Computed values

r2SCAN+U predicts that Zn3Co2Fe12O24 [Imm2] has a magnetic moment of 0.78 Bohr magnetons per atom.
r2SCAN+rVV10 gives Cs3La3PuTe8 [R-3m] a magnetic moment of 0.00 Bohr magnetons per atom.
DFT (PBEsol) predicts that NdRuAsO [P4/nmm, #129] has a magnetic moment of 0.76 Bohr magnetons per atom.
DFT (r2SCAN) gives Ag2ZnF5 [Cmcm] a magnetic moment of 0.00 Bohr magnetons per atom.
DFT (r2SCAN) predicts that Pa2Sn5Ge [P4/mmm] (remark: the magnetic order is undecided) has a magnetic moment of 0.00 Bohr magnetons per atom.
DFT (r2SCAN) gives Cr2V3N3 [I4/mmm, #139] (remark: the magnetic order is undecided) a magnetic moment of 0.00 Bohr magnetons per atom.
DFT (r2SCAN) predicts that Ba5AgZn2 [I4/mcm, #140] has a magnetic moment of 0.03 Bohr magnetons per atom.
r2SCAN0 gives blythite (Mn5Si3O12) a magnetic moment of 1.15 Bohr magnetons per atom.